EuNiIn4 in #63 was studied in DFT (r2SCAN), where its unit cell volume (Z = 4) equals 544.6 Å³.